{"formula": "ZnInGaO4", "sg": "Cmcm", "case": "Mg on In's site, in the growth that favours it most", "xc": "r²SCAN with HSE06 band edges", "remark": "further charges may be stable", "defect formation energy of the +1 charge state for EF at the valence band edge [eV]": 1.49, "defect formation energy of the -1 charge state for EF at the valence band edge [eV]": 2.31}
{"formula": "baghdadite (ZrCa3Si2O9)", "case": "Zr-site Co (Co_Zr), at the defect's most favorable μ limit", "xc": "r²SCAN with HSE06 band edges", "defect formation energy of the -3 charge state for EF at the valence band edge [eV]": 13.99}